First-principles data

r²SCAN run on K2Cu2HgCl6 (space group C2/m) finished: r2SCAN Eg w/o SOC = 0.66 eV
r²SCAN run on Al2CuIr2NiZr2 (space group P-4m2, tetragonal) finished: occupation n_3d per Cu atom = 9.7, DOS-weighted average of E − EF over occupied Cu 3d states = -3.45 eV, occupation n_3p per Al atom = 2.5, DOS-weighted average of E − EF over occupied Al 3p states = -3.62 eV
HSE06 run on MoCrO4F(001) (space group P4/nmm, tetragonal), CrO4F termination above 2 Mo, from the bulk band edges finished: surface ionisation energy = 8.1 eV
r²SCAN run on Al9Pd2Sr (space group P6/mmm, hexagonal) finished: absolute value of eQV_zz/h at the palladium nucleus = 53.9 MHz, highest NQR transition frequency for Pd = 16.2 MHz
r²SCAN run on Al2MnTi6 (space group P-62m, hexagonal) finished: Bader partial charge averaged over Ti sites = 0.85 e, Bader partial charge averaged over Mn sites = -2.15 e, Bader partial charge averaged over Al sites = -1.48 e
r2SCAN+rVV10 run on Ru2KRbS4 (space group C2, monoclinic) finished: energy above the convex hull = 122 meV atom⁻¹, cohesive energy Ec = 4.20 eV atom⁻¹, density = 3.84 g/cc
r2SCAN+rVV10 run on La4GaTe3 (space group P2/c) finished: (ρλ)_max (worst transport axis) = 41.2 ×10⁻¹⁶ Ω m²
GGA-PBEsol run on Mo2VNb (space group Fm-3m, cubic) finished: mean density of states in a window of roughly ±0.2 eV centred on EF = 0.664 states/eV per atom, mean Fermi speed = 6.855 10⁵ m/s, Hill shear modulus = 82.54 GPa, isotropic Young's modulus in the Voigt–Reuss–Hill (VRH) scheme = 221.7 GPa, elastic tensor component C11 = 399.9 GPa, elastic tensor component C12 = 152.6 GPa
r²SCAN run on CrInO4F(11-1) (space group C2/m, monoclinic), O (out of CrO) termination above Cr (out of CrO) and 2 O finished: energy of occupied surface states above the valence band maximum = 0.40 eV, mean tensile surface stress (τ11 + τ22)/2 = 0.5 N/m
r2SCAN+U run on Ni2ZnO4 (space group P1, triclinic) finished: effective density of states in the valence band at room temperature = 8.7e+19 cm⁻³, separation of the two highest valence bands in the VBM spin channel = 0.02 eV, energy spacing ΔE between the α- and β-spin valence-band tops = 0.62 eV
vdW-DF3-opt2 run on CaCs2GeCl6 (space group Fm-3m, cubic) finished: volume per atom = 30 Å^3/atom
r2SCAN+rVV10 run on YNaBr4 (space group P2/m, monoclinic) finished: volume per atom = 31 Å^3/atom
r2SCAN+D3(BJ)-ATM run on GaAgSe2O8 (space group C2/m, monoclinic), -3% biaxial strain in the (001) plane, other dimensions held finished: wavenumber of the lowest-lying optical phonon at the Brillouin zone centre (negative if imaginary) = 54.96 cm-1, orientationally averaged electronic relative permittivity εr,∞ = 3.397, mean long-wavelength refractive index = 1.843
r2SCAN+SOC run on Co4VZr (space group F-43m, cubic) finished: zirconium orbital moment m_orb for S ∥ a = -0.010 Bohr magnetons, vanadium orbital moment m_orb for S ∥ a = -0.014 Bohr magnetons, cobalt orbital moment m_orb for S ∥ a = 0.073 Bohr magnetons
r²SCAN run on Ga5IrCo4 (space group P4/mmm, tetragonal) finished: max. atomic-sphere spin moment ms = 0.79 Bohr magnetons
r2SCAN+rVV10 run on NiZnCu2Te4 (space group I-42m, tetragonal) finished: calculated band gap with SOC = 0.00 eV
GGA-PBEsol run on In4BaSb2 (space group C2/m, monoclinic) finished: shortest Ba nearest-neighbour distance = 3.581 Å, maximum distance from Ba to its first-shell neighbors = 4.178 Å
r2SCAN+SOC run on GaCuSe2 (space group P3m1, trigonal), electrons (remark: The undoped crystal's own electrons and holes change the coefficient by 10 μV/K or more up to 10²⁰ per cm³ at 300 K, up to 10²⁰ at 600 K and up to 10²¹ at 900 K, and the second set's often at heavier doping and lower temperature too. Those values hang on the overlap, and on giving electrons and holes the same relaxation time. r2SCAN can close a real gap. HSE06 gives these bands no gap) finished: thermopower S with 1e+18 carriers/cm³ at 600 K = -22 μV/K, thermopower S with 1e+19 carriers/cm³ at 600 K = -23 μV/K, thermopower S with 1e+20 carriers/cm³ at 600 K = -32 μV/K, thermopower S with 1e+21 carriers/cm³ at 600 K = -66 μV/K
r2SCAN+rVV10 and r2SCAN run on Al2Te5 (space group Cmc21) finished: electron–LO-phonon coupling constant αe = 1.05, conduction-band polaron binding energy = 17 meV, mean LO phonon frequency ωLO = 15 meV
r²SCAN run on Ta4AuC3 (space group P63/mmc) finished: calculated band gap Eg = 0.0 eV
r²SCAN run on Cr8B (space group Pmmn) finished: enthalpy of formation = -0.1 eV atom⁻¹
r²SCAN run on Ga4Al3N4P3 (space group Imm2, orthorhombic), +4.5% uniaxial strain along [010] finished: calculated band gap Eg = 0.3 eV
r²SCAN run on TiPd3 (space group I4/mmm), (100) surface, 9.7 Å film finished: mean density of states in a window of roughly ±0.2 eV centred on EF = 0.589 states/eV per atom
PET-OMat-S (machine-learned potential) run on ordered Ge0.5Si3.5C (space group Imm2, orthorhombic) finished: enthalpy of formation = 0.2 eV atom⁻¹